According to r2SCAN meta-GGA, tetragonal Sn2ZnLi2 (I41/amd) has an avg. Bader vol. (Li) of 3.9 Å3, an avg. Bader vol. (Zn) of 21.8 Å3 and an avg. Bader vol. (Sn) of 35.9 Å3. At the r2SCAN meta-GGA level, Y3O2N (Pnma) shows an avg. Bader vol. (Y) of 13.8 Å3, an avg. Bader vol. (O) of 13.5 Å3 and an avg. Bader vol. (N) of 15.9 Å3.